Simulation summary

crystal & symmetry & functional & result \\
\hline
AgNi$_2$I$_6$ & P$\bar{3}$1m & r2SCAN+U+rVV10 & volume of the conventional unit cell 276.5 Å³; number of formula units Z 1 \\
SnGeSi$_6$ & P$\bar{4}$2m & r2SCAN meta-GGA & unit-cell volume 176.2 Å³; number of formula units Z 1; volume per atom 22.02 Å³ \\
NiCuSi$_2$ & Pmn2$_1$ & DFT (PBEsol) & cell volume 100.7 Å³; number of formula units Z 2 \\
SnGe2SiS8 & P-4 & r2SCAN meta-GGA & unit-cell volume 298.3 Å³; number of formula units Z 1 \\
HfZr$_3$O & Pm$\bar{3}$m & r2SCAN meta-GGA & unit-cell volume 93.31 Å³; number of atoms in the cell 5 \\
ScCo$_2$B$_2$ & I4/mmm & r2SCAN meta-GGA & unit cell volume (Z = 2) 101.0 Å³ \\
CaZnSi & P63/mmc & r2SCAN meta-GGA & cell volume (Z = 2) 126.2 Å³; volume per atom 21.04 Å³ \\
Ni4P3S5 & R3 & DFT (PBEsol) & conventional cell volume (hexagonal axes) 494.0 Å³; number of atoms in the cell 36; volume per atom 13.72 Å³ \\
ThNH & R$\bar{3}$m & r2SCAN+rVV10 & conventional cell volume (hexagonal axes, Z = 6) 271.8 Å³; volume per atom 15.10 Å³ \\
Sr2ScBiO6 & R-3 & MACE-MPA-0+D3(BJ) (machine-learned potential) & unit cell volume (hexagonal axes) 421.6 Å³; number of atoms in the cell 30 \\
Ge$_2$O$_3$Cl$_2$ & R$\bar{3}$ & r2SCAN+rVV10 & volume of the conventional unit cell (hexagonal axes, Z = 12) 1720 Å³; volume per atom 20.48 Å³ \\
HgBi$_2$O$_6$ & P4$_2$/mnm & DFT (PBE) & conventional cell volume (Z = 2) 268.6 Å³ \\
Ba$_4$Cu$_2$MgScO$_5$TeSeF & P4/nmm & HSE06+D3 & volume of the conventional unit cell (32 atoms) 558.7 Å³ \\
Mg$_2$Hf$_2$SbAs & Cmcm & DFT (PBEsol) & unit cell volume 506.9 Å³; number of formula units Z 4 \\
gamma-silver iodide & - & PET-OMAD-S (machine-learned potential) & cell volume 270.0 Å³; number of atoms in the cell 8 \\
ZrRh$_4$Zn$_2$Al & P4/mmm & r2SCAN meta-GGA & cell volume V (8 atoms) 114.1 Å³ \\
tin (Sn) & Fm$\bar{3}$m & DFT (PBEsol) & volume of the conventional unit cell (4 atoms) 105.3 Å³; volume per atom 26.34 Å³ \\
zinc hexafluorostannate (ZnSnF$_6$) & R$\bar{3}$ & r2SCAN meta-GGA & unit cell volume (hexagonal axes) 318.5 Å³; number of formula units Z 3; volume per atom 13.27 Å³ \\
TaW$_5$CN$_5$ & P3m1 & r2SCAN meta-GGA & unit cell volume 128.6 Å³; number of formula units Z 1 \\
Rb2BaO2 & R-3m & r2SCAN+rVV10 & cell volume (hexagonal axes) 374.7 Å³; number of formula units Z 3 \\
molybdenum diiodide (MoI$_2$) & Cmce & r2SCAN meta-GGA & conventional cell volume (Z = 24) 2735 Å³; volume per atom 37.98 Å³ \\
ScIBr & I4/m & r2SCAN+rVV10 & cell volume V 734.4 Å³; number of formula units Z 8 \\
type-I clathrate Ba$_4$Au$_3$Ge$_{20}$ & - & vdW-DF-cx & unit cell volume 1265 Å³; number of atoms in the cell 54 \\
CsCoCl$_4$ & P2$_1$/c & r2SCAN+rVV10 & unit cell volume 611.8 Å³; number of atoms in the cell 24; volume per atom 25.49 Å³ \\
Ti4Ag3AuGa8 & I4/mmm & DFT (PBEsol) & unit cell volume 498.4 Å³; number of formula units Z 2 \\
Zr$_5$TiZn$_6$ & Cmmm & r2SCAN+rVV10 & cell volume (24 atoms) 423.8 Å³ \\
Rb$_5$TlC$_2$O$_6$F$_2$ & Pm & HSE06 hybrid DFT & cell volume 312.2 Å³; number of atoms in the cell 16 \\
TlTa$_6$Se$_8$ & P$\bar{6}$ & r2SCAN meta-GGA & unit-cell volume 308.6 Å³; number of formula units Z 1 \\
Y$_2$Cu$_3$Al & Fmmm & r2SCAN meta-GGA & volume of the conventional unit cell 921.1 Å³; number of formula units Z 8; volume per atom 19.19 Å³ \\
KIBr$_4$ & I4/mcm & r2SCAN+rVV10 & volume of the conventional unit cell (Z = 4) 856.8 Å³ \\
Sc$_2$AlN$_3$ & Immm & MACE-MPA-0 (machine-learned potential) & cell volume 126.1 Å³; number of atoms in the cell 12; volume per atom 10.51 Å³ \\
HgZn$_2$S$_3$ & Imm2 & HSE06 hybrid DFT & unit-cell volume 260.9 Å³; number of formula units Z 2 \\